First-principles data

| crystal | space group | case | functional | remark | result |
|---|---|---|---|---|---|
| Ge2 W1 | Pnma, orthorhombic | at 300 kelvin | r2SCAN | metallic, and in good metals electrons carry most of the heat; the lattice part leaves out scattering by electrons, so may be too high | κe (Wiedemann–Franz, 300 K) 20 W/mK; lattice thermal conductivity (kL) 17 W/mK; isotopically pure lattice thermal conductivity 19 W/mK; lattice thermal conductivity κL for 100 nm grains 10 W/mK; lattice thermal diffusivity (D_lat) 7.0 mm²/s; heat capacity at constant volume (Cv) 2.45 MJ/(m³ K); mode-heat-capacity-weighted average anharmonic linewidth as a percentage of frequency 0.28 |
| Y3InN2 | P63/mmc | - | r2SCAN | without scattering by electrons; metallic, and in good metals electrons carry most of the heat; the lattice part leaves out scattering by electrons, so may be too high | electronic contribution to the thermal conductivity (WF law, PBEsol, 300 K) 27.00 W/mK; a-axis lattice thermal conductivity at 300 K (r2SCAN, phonon BTE) 5.98 W/mK; component of the lattice thermal conductivity tensor along b at 300 K (DFT-r2SCAN, BTE) 5.98 W/mK; κL along c at 300 K (r2SCAN-BTE) 3.23 W/mK; directionally averaged lattice thermal conductivity κl at 300 K for a monoisotopic composition (Peierls–Boltzmann equation, r2SCAN) 5.07 W/mK; r2SCAN Boltzmann-transport lattice thermal conductivity κl along the best-conducting direction at 300 K 5.98 W/mK |